Q: What does r2SCAN give for Au₃Tm(0 0 1) surface (Pmmn) (outermost layer 2 Au, subsurface TmAu)?
A: The shift of the outer Au atoms toward the vacuum, relative to the slab midplane is -0.08 Å.

Q: What does HSE06 with r2SCAN's spin-orbit shift give for the 2D heterostructure BiOBr/ZrSe₂?
A: The theoretical energy gap of ZrSe₂ is 1.08 eV and the theoretical energy gap of BiOBr is 3.08 eV.

Task: estimate the r2SCAN result for a Zn dopant on a Ga site in Ga₂Sc₅Te (Fmmm) (1 of 8 replaced).
Answer: ΔE_sub 0.75 eV

Task: estimate the r2SCAN result for GaInF₄ (C2/m).
Answer: E above hull 11 meV atom⁻¹, cohesive energy E_c 4.01 eV/atom and mass density 4.97 g/cm3

Task: estimate the HSE06 result for Au₃Zr(1 0 0) surface (Pmmn) (t_film = 4.8 Å) (remark: doubtful: it includes the strain energy of another functional's geometry).
Answer: specific surface energy 1.13 J/m²

Task: estimate the r2SCAN result for scandium sesquisulfide (Immm) (remark: without LO-TO splitting).
Answer: highest-frequency Γ mode without LO–TO splitting 327 1/cm

Q: What does r2SCAN+U+rVV10 shifted to the HSE06 gap give for TlCoMnCl6 (P1)?
A: The long-wavelength index of refraction is 2.24, the electronic dielectric constant is 5.00, the refractive index at 589 nm is 2.02, the birefringence Δn at long wavelengths is 0.364, the birefringence at a wavelength of 589 nm is 0.455 and the direct absorption edge (α = 1 μm⁻¹) is 1.21 eV.

Q: What does r2SCAN give for La6Co2In (C2/m)?
A: The imaginary dielectric function ε_2 (interband only) at 0.5 eV is 74, the imaginary dielectric function ε_2 (interband only) at 0.75 eV is 53, the imaginary dielectric function ε_2 (interband only) at 1 eV is 46, the imaginary dielectric function ε_2 (interband only) at 1.25 eV is 35, the imaginary dielectric function ε_2 (interband only) at 1.5 eV is 28 and the imaginary dielectric function ε_2 (interband only) at 2 eV is 24.

Task: estimate the r2SCAN+rVV10 result for pyrite-type RuSe₂(100)/PbFCl-type NdOCl(001).
Answer: interface separation energy 0.94 J/m², shortest nearest-neighbour distance across the interface 2.60 Å and interface dipole potential step ΔV 0.20 eV

Task: estimate the r2SCAN+rVV10 result for the (011) surface of BaCu2O4 (Fmmm).
Answer: surface IP 5.25 eV

Task: estimate the r2SCAN+U result for cubic perovskite NiAgF₃.
Answer: average spin moment m_s per Ni site including the moments it induces 2 μ_B

Q: What does r2SCAN+rVV10 give for amorphous silicon aluminum oxide (Si₀.₈₁Al₀.₁₉O₁.₉₀₅) (remark: a learned potential made the glass)?
A: The mean Born effective charge (BEC) on aluminum atoms is 2.61 e, the mean Born effective charge (BEC) on oxygen atoms is -1.62 e and the mean Born effective charge (BEC) on silicon atoms is 3.20 e.